| Formula | Symmetry | Theory | Unit cell volume [Å³] | Number of atoms in the cell |
|---|---|---|---|---|
| CoSi | Pnma, orthorhombic | PBEsol | 90.17 | 8 |